r2SCAN gives BaSeS$_{2}$ in P-42$_{1}$m (remark: signs depend on the cell's orientation) a NLO coefficient d14 of -1.68 pm/V.
r2SCAN gives Cu$_{3}$LaCs$_{2}$F$_{12}$ in R-3m an average Bader volume per Cs atom of 34.8 Å^3, an average Bader volume per La atom of 17.9 Å^3, an average Bader volume per Cu atom of 8.0 Å^3 and an average Bader volume per F atom of 14.3 Å^3.
PBEsol predicts that CsMg4P3 in P4/mmm has a heat of formation of -0.66 eV/atom.
r2SCAN gives the (100) surface of CaGa4O7 in C2/c (ending in O over Ga) a Δz of surface O (positive away from the slab center) of -0.09 angstrom.
HSE06+D3 gives AlPSnS in P3m1 a volume of 24.8 Å³/atom.
r2SCAN predicts that Ag$_{5}$CuMg$_{6}$ in Cmmm has a DOS at the Fermi level of 0.27 per eV per atom.
r2SCAN gives Pd$_{8}$Ge$_{2}$Bi in C2/m (remark: metallic, and in good metals electrons carry most of the heat) a bulk/shear modulus ratio of 3.85, a longitudinal wave speed c$_{L}$ of 4.03 km s⁻¹, a transverse wave speed c$_{T}$ of 1.77 km s⁻¹, an average sound velocity of 2.00 km s⁻¹, a Debye temperature of 236 K and a theoretical minimum κ$_{L}$ of 0.66 W m⁻¹ K⁻¹.
r²SCAN+rVV10 gives C$_{26}$H$_{24}$Cl$_{2}$CoN$_{8}$O$_{10}$S$_{2}$ in P-1 a site-projected magnetic moment of Co of 2.58 μB.
r2SCAN gives SnGaSc$_{4}$N in Cmcm a volume of 19.6 Å³/atom.
r²SCAN+rVV10 with HSE06 band edges predicts that an Ir$_{3}$Si$_{4}$(100) [Pnma] contact on Zn$_{2}$SnO$_{4}$(011) [Imma] [spinel (111)] (remark: this method failed a lab check: a barrier's change between two metals on one substrate) has a Schottky barrier height for electrons of -0.06 eV and a Schottky barrier height for holes of 2.88 eV.
r²SCAN+U gives the Br(3d5/2) photoemission peak of FeSr$_{2}$O$_{3}$Br in P4/nmm a binding energy relative to the valence band maximum of 68.31 eV.
r²SCAN+U gives brownmillerite GaMnCa$_{2}$O$_{5}$ in Pnma (at T = 300 K) a third- to second-order force ratio F$_{3}$/F$_{2}$ in percent at classical thermal displacements of 18, a percent 4-phonon contribution to τ⁻¹ of heat-carrying phonons of 7 and a percentage contribution of tunneling to thermal conductivity of 21.
r2SCAN predicts that ZnRhSm in Pnma has a plasma frequency ω$_{p}$ of 3.9 eV, a square root of the mean-square Fermi velocity of 0.49 ×10⁶ m/s, a density of states at the Fermi level for both spins of 0.46 per eV per atom, a λ$_{ep}$ of 0.40, a λ$_{tr}$ of 0.40 and a phonon energy ħω where cumulative λ$_{tr}$(ω) reaches λ$_{tr}$/2 of 12 meV.
r²SCAN with HSE06 band edges gives a scandium-site vacancy in delafossite ScAgO$_{2}$ (host decomposition products as atomic reservoirs) (remark: further charges may be stable) an energy of formation for net charge -2 with the electron chemical potential at the VBM of 6.27 eV and an energy of formation for net charge -3 with the electron chemical potential at the VBM of 7.22 eV.
r2SCAN predicts that Ca2InSn5 in Pbam has a ratio of absorption cross-section to particle volume for a small sphere suspended in water at wavelengths of 400 to 700 nm of 8.9 μm²/μm³ and a ratio of absorption cross-section to particle volume for a small sphere suspended in water at wavelengths of 700 to 1350 nm of 1.9 μm²/μm³.
r²SCAN+rVV10 gives Cs2Li3I5 in C2/m a root-mean-square displacement of cesium atoms along a at 298 K of 0.174 angstrom, an rms displacement u$_{rms}$ of Cs along [010] at T = 298 K of 0.176 angstrom, a u$_{rms}$,∥c(Cs, 298 K) of 0.208 angstrom, a root-mean-square displacement of lithium atoms along a at 298 K of 0.241 angstrom, an rms displacement u$_{rms}$ of Li along [010] at T = 298 K of 0.214 angstrom and a u$_{rms}$,∥c(Li, 298 K) of 0.218 angstrom.
r²SCAN and r²SCAN+rVV10 gives SrNaP in P-62m (remark: signs depend on the cell's orientation) a r11 (ionic) of -1.27 pm/V.
r2SCAN predicts that AgScPuS4 in Imma has a Pu-site μ$_{spin}$ magnitude (incl. SOC) of 3.80 μB.
r²SCAN+rVV10 gives FrK2TaPo4 in I-42m a 3p orbital population per K atom (occupied states) of 6.0, a potassium 3p band centre (filled states only, valence band top at zero) of -14.27 eV, a 5d orbital population per Ta atom (occupied states) of 3.7, a tantalum 5d band centre (filled states only, valence band top at zero) of -1.86 eV, a 6p orbital population per Po atom (occupied states) of 4.7 and a polonium 6p band centre (filled states only, valence band top at zero) of -1.49 eV.
r2SCAN gives CuLaSrSi$_{3}$ in Fmmm a dip position in the reflection spectrum of 650 nm and a dip reflectivity R$_{dip}$ of 39 %.
r2SCAN predicts that Ni$_{6}$CoW$_{2}$ in C2/m has a volume of 11.6 Å³/atom.
r²SCAN+SOC gives holes in Ca4SbPO in I4mm a S (900 K, doping 1e+18 cm⁻³) of 634 μV/K, a S (900 K, doping 1e+19 cm⁻³) of 438 μV/K, a S (900 K, doping 1e+20 cm⁻³) of 253 μV/K and a S (900 K, doping 1e+21 cm⁻³) of 113 μV/K.
r²SCAN+U predicts that Ti$_{2}$MnCaO$_{6}$ in P4$_{2}$mc has a net spin moment of 0.00 μB per atom.
r2SCAN predicts that Sc5Al2Sn in I4/mcm has a computed band-gap energy (incl. SOC) of 0.00 eV.